Calculations on Li2WO4 (C2) with r2SCANh yield a M$_{tot}$ per f.u. of 0.00 μ_B. With DFT (r2SCAN), we obtain for SnZn$_6$Nd$_2$Ge$_2$ (Amm2, No. 38) (remark: 4f moments left out) a magnetic moment of 0.00 μB per formula unit. Calculations on MoVKO$_6$ (Cm, No. 8) with DFT (r2SCAN) yield a magnetic moment of 0.00 μB/formula unit. With hybrid DFT (HSE06), we obtain for Sn$_3$Hf$_6$SiO$_{20}$ (P2/c, No. 13) a magnetic moment of 0.00 μB per formula unit. Calculations on Al$_2$Au$_2$Pr (P4/nmm, No. 129) with DFT-PBEsol (remark: other calculations of this phase find no net moment) yield a M$_{tot}$ per f.u. of 2.28 μ_B. With r2SCAN+U, we obtain for V$_4$O$_3$F$_9$ (P1, No. 1) a magnetic moment per formula unit of 3.00 μB. Calculations on MgAgGe$_{22}$O$_{46}$ (P$\bar{1}$, No. 2) with DFT (r2SCAN) (remark: the magnetic order is undecided) yield a magnetic moment of 1.00 μB/formula unit. With DFT (r2SCAN), we obtain for BeCaC$_2$ (Amm2, No. 38) a total spin moment per formula unit of 0.00 μB. With DFT (r2SCAN), we obtain for Lu5YNiCu3 (Cm) a magnetic moment of 1.11 μB per formula unit. Calculations on Ga$_3$Co$_2$ (P$\bar{3}$m1, No. 164) with DFT (r2SCAN) (remark: the magnetic order is undecided) yield a total spin moment of 1.31 μB/formula unit. Calculations on GaAlFe$_6$B (P$\bar{6}$, No. 174) with DFT (r2SCAN) (remark: another spin order may be lower) yield a total magnetic moment of 14.72 μB per formula unit. Calculations on LiNa$_4$F$_5$ (R$\bar{3}$m, No. 166) with DFT-PBE yield a magnetic moment per formula unit of 0.00 μB. Calculations on GaCsSe$_2$-mC16 with r2SCAN+rVV10 yield a total spin moment of 0.00 μB/formula unit. With DFT (r2SCAN), we obtain for PrMn2Ge2 (praseodymium manganese germanide) (#139) (remark: other calculations of this phase find no net moment) a total spin moment per formula unit of 10.29 μB. With DFT (r2SCAN), we obtain for K2NiGaF7 (Imma) a total magnetic moment of 0.00 μB/formula unit. Calculations on LiCoCrO3(PO4) (P1) with r2SCAN+U yield a magnetic moment of 0.00 μB per formula unit.